We ran r2SCAN on vanadium monosulfide (P6₃/mmc) (calculated at 300 K) and found that its median mean free path of heat carriers is 66 nm, its median group velocity of heat-carrying phonons is 3.6 km s⁻¹ and its median lifetime of the phonons responsible for heat conduction is 16 ps.
We ran r2SCAN+rVV10 on titanium tetrafluoride (C2/c) (calculated at 300 K) and found that its median mean free path of heat carriers is 4.2 nm, its median group velocity of heat-carrying phonons is 2.0 km s⁻¹ and its median lifetime of the phonons responsible for heat conduction is 2.2 ps.
We ran r2SCAN on O2 Sc2 Se1 (P6₃/mmc) (calculated at 300 K) and found that its median mean free path of heat carriers is 26 nm, its median group velocity of heat-carrying phonons is 3.5 km s⁻¹ and its median lifetime of the phonons responsible for heat conduction is 7.7 ps.
We ran r2SCAN on Bi1 O2 Y2 (I4/mmm) (calculated at 300 K) and found that its median mean free path of heat carriers is 4.8 nm, its median group velocity of heat-carrying phonons is 2.4 km s⁻¹ and its median lifetime of the phonons responsible for heat conduction is 2.0 ps.
When Ba3Fe2O6 (I4/mmm) (at 600 K) is calculated with r2SCAN+U, the median mean free path of heat carriers is 16 nm, the median group velocity of heat-carrying phonons is 2.8 km s⁻¹ and the median lifetime of the phonons responsible for heat conduction is 4.9 ps.
When N2 Si1 Sr1 (P2₁/c) (calculated at 300 K) is calculated with r2SCAN, the median mean free path of heat carriers is 5.3 nm, the median group velocity of heat-carrying phonons is 2.8 km s⁻¹ and the median lifetime of the phonons responsible for heat conduction is 3.0 ps.
We ran r2SCAN on Mg1 O6 Sn1 Te1 (P-31c) (calculated at 600 K) and found that its median mean free path of heat carriers is 34 nm, its median group velocity of heat-carrying phonons is 3.9 km s⁻¹ and its median lifetime of the phonons responsible for heat conduction is 8.3 ps.
When NaLiNb2Se4 (P-3m1) (at 300 K) is calculated with r2SCAN, the median mean free path of heat carriers is 25 nm, the median group velocity of heat-carrying phonons is 2.4 km s⁻¹ and the median lifetime of the phonons responsible for heat conduction is 12 ps.
When matlockite-type SrClF (P4/nmm) (at 600 K) is calculated with r2SCAN, the median mean free path of heat carriers is 4.0 nm, the median group velocity of heat-carrying phonons is 2.3 km s⁻¹ and the median lifetime of the phonons responsible for heat conduction is 1.8 ps.
When BaNd2NiO5 (Immm) (at 300 K) is calculated with r2SCAN+U, the median mean free path of heat carriers is 4.2 nm, the median group velocity of heat-carrying phonons is 2.5 km s⁻¹ and the median lifetime of the phonons responsible for heat conduction is 1.8 ps.
When MgAgAs-type HoAuSn (calculated at 300 K) is calculated with r2SCAN, the median mean free path of heat carriers is 48 nm, the median group velocity of heat-carrying phonons is 1.9 km s⁻¹ and the median lifetime of the phonons responsible for heat conduction is 24 ps.
When Hg1 Mg1 P4 Si2 (I-4) (calculated at 600 K) is calculated with r2SCAN, the median mean free path of heat carriers is 36 nm, the median group velocity of heat-carrying phonons is 2.5 km s⁻¹ and the median lifetime of the phonons responsible for heat conduction is 17 ps.